r²SCAN with HSE06 band edges gives a Ta-on-Ti substitution in zinc hexafluorotitanate in R3̄, #148 (remark: further charges may be stable; Its formation energy is below zero at every Fermi level, so either the crystal takes up this defect in bulk, or a competing phase that would limit it isn't listed) an emission width at 300 K (hole capture at charge 0) of 0.70 eV.

r²SCAN with HSE06 band edges predicts that an O vacancy in barium yttrium tantalate in Fm3̄m, #225 (remark: further charges may be stable; The perfect crystal gains by a distortion that a defect or a carrier set off in another calculation, so it is probably unstable at 0 K, and these numbers are for the undistorted form) has an emission width at 300 K (hole capture at charge +1) of 0.63 eV.

r²SCAN with HSE06 band edges gives antisite Al on the Si sublattice in andalusite (Al₂SiO₅) an emission width at 300 K (electron capture at charge 0) of 0.87 eV.

r²SCAN with HSE06 band edges predicts that a Se-on-Br substitution in NdBi₂O₄Br in P4/mmm, #123 has an emission width at 300 K (electron capture at charge 0) of 0.37 eV.

r²SCAN with HSE06 band edges predicts that Mg vacancy in MgScGaO4 in Imma (remark: further charges may be stable) has an emission width at 300 K (electron capture at charge -1) of 0.68 eV.

r²SCAN with HSE06 band edges gives O vacancy in TmMoO4F in C2/m (site 8j at 0.21 0.31 0.16) (remark: further charges may be stable) an emission width at 300 K (hole capture at charge +1) of 0.81 eV.

r²SCAN+rVV10 with HSE06 band edges gives a Se vacancy in cristobalite-like germanium diselenide in I4̄2d, #122 an emission width at 300 K (hole capture at charge -1) of 0.32 eV.

r²SCAN with HSE06 band edges gives P vacancy in InAlP2 in P-4m2 an emission width at 300 K (hole capture at charge 0) of 0.31 eV.

r²SCAN with HSE06 band edges predicts that a H interstitial in Sc₂WO₆ in P4₂/mnm, #136 (remark: further charges may be stable) has an emission width at 300 K (hole capture at charge 0) of 0.67 eV.

r²SCAN with HSE06 band edges predicts that a W-on-Nb substitution in lithium triniobate in Cmcm, #63 (8f site at (0, 0.13, 0.56)) (remark: further charges may be stable) has an emission width at 300 K (hole capture at charge 0) of 0.59 eV.

r²SCAN with HSE06 band edges predicts that a S-on-F substitution in ZnAu₂F₈ in P2₁/c, #14 (Wyckoff position 4e at (0.44, 0.7, 0.28)) has an emission width at 300 K (hole capture at charge -1) of 0.54 eV.

r²SCAN+rVV10 with HSE06 band edges predicts that As on S's site in MgPSeS2 in C2/m has an emission width at 300 K (electron capture at charge 0) of 0.38 eV.

r²SCAN with HSE06 band edges predicts that antisite Ag on the Zn sublattice in Ag₂Zn₃F₈ in C2/m, #12 (Wyck. 4h, x/a = 0, y/b = 0.26, z/c = 0.5) has an emission width at 300 K (electron capture at charge 0) of 0.56 eV.

r²SCAN with HSE06 band edges predicts that antisite Se on the Zn sublattice in ordered Mg₀.₁₂₅Zn₀.₈₇₅Se in F4̄3m, #216 (Wyckoff position 4b at (0.5, 0.5, 0.5)) has an emission width at 300 K (electron capture at charge +1) of 0.35 eV.

r²SCAN with HSE06 band edges predicts that antisite Ti on the Cu sublattice in Cu₂TiSe₃ in C2/m, #12 (4i position, fractional coordinates 0.04, 0, 0.16) (remark: further charges may be stable) has an emission width at 300 K (electron capture at charge +2) of 0.19 eV.

r²SCAN with HSE06 band edges predicts that a Ti-on-Al substitution in wurtzite aluminum arsenide has an emission width at 300 K (electron capture at charge +1) of 0.22 eV.